Simulation summary

| formula | space group | system | functional | result | experiment |
|---|---|---|---|---|---|
| Ti5Sn3N | P63/mcm | - | DFT-r2SCAN | unscreened plasma energy of free electrons 2.27 eV; least unscreened plasma energy over polarisations 1.91 eV; lowest plasmon 15.71 eV; sunlight absorbed by an opaque piece 48 %; daylight through a 10 nm film 26 %; width of hyperbolic range 0.00 eV | - |
| TiTa2S6 | P-31m | - | r2SCAN+rVV10 | net moment 0.00 μB per atom | - |
| La3Rh2Zn9 | Immm | - | DFT-r2SCAN | unscreened plasma energy of free electrons 3.43 eV; least unscreened plasma energy over polarisations 2.67 eV; lowest plasmon 12.84 eV; plasmonic quality −ε1/ε2 at 633 nm 0.57; sunlight absorbed by an opaque piece 34 %; daylight through a 10 nm film 29 % | - |
| Na2NpO2Cl4 | C2/m | - | DFT-r2SCAN | nearest neighbours (Np–O) 1.74 Å; nearest neighbours (Np–Cl) 2.68 Å; nearest neighbours (Na–Cl) 2.93 Å | - |
| Sr2Mg3Ir2 | C2/m | - | DFT-r2SCAN | states at the Fermi level 0.41 per eV per atom | - |
| B1 lanthanum phosphide | - | - | B3LYP | lattice constant a 6.133 Å | a = 6.02 Å (cubic) |
| Heusler-type trimanganese silicide | - | - | DFT-r2SCAN | colour CIELAB (L*) 73; colour CIELAB (a*) -2; colour CIELAB (b*) -7; colour CIELAB (C*) 7 | - |
| Ti2NbRh3 | P4/mmm | - | DFT-r2SCAN | reflectance (450 nm) 51 %; reflectance (550 nm) 53 %; reflectance (633 nm) 57 %; reflectance (650 nm) 57 % | - |
| Ce5AcN6 | C2/m | - | DFT-r2SCAN | volume 17.1 Å³ per atom | - |
| barium hexafluorotitanate | R-3m | substitutional O on the F site (O_F) | r2SCAN with HSE06 band edges | transition level above valence band (0/-1) 3.48 eV; transition level below conduction band (0/-1) 3.23 eV | - |
| RbSn3As3 | Pnma | - | r2SCAN+rVV10 | bulk modulus 24 GPa | - |
| Ba2InIrO6 | Fm-3m | - | DFT-r2SCAN | unscreened plasma energy of free electrons 1.05 eV; lowest plasmon 0.81 eV; width of clear window above plasmon 1.10 eV; sunlight absorbed by an opaque piece 78 %; daylight through a 10 nm film 71 %; mean interband ε2 from 800 to 2500 nm 0.17 | - |
| LiMnF5 | Pmmn | - | r2SCAN+U | field gradient Vzz (Li) 0.08 ×10²¹ V/m²; field gradient's asymmetry (Li) 0.98; quadrupole coupling size (Li) 0.077 MHz; highest NQR line (Li) 0.044 MHz; field gradient Vzz (Mn) 10.9 ×10²¹ V/m²; field gradient's asymmetry (Mn) 0.04 | - |
| Ag3Tl3Te4Se2 | C2/m | - | DFT-PBEsol | density of states within about 0.4 eV of the Fermi level 0.579 states/eV per atom; shear modulus (Hill average) 19.31 GPa; Young's modulus (Hill average) 51.78 GPa; highest zone-centre vibration of the computed cell 144.1 cm⁻¹; energy of mixing from AgTlSe2 and AgTlTe2 in the R-3m structure 4.427 meV/atom; Poisson's ratio (Hill average) 0.341 | - |
| film of hexagonal LiO(10-10) on tetragonal Ba2ZrO4(001) | - | - | r2SCAN+rVV10 | work of separation 0.74 J/m²; shortest distance across 1.78 Å; interface dipole -0.52 eV | - |
| TaP4S6Cl5 | P-1 | - | r2SCAN+rVV10 | volume 24.7 Å³ per atom | - |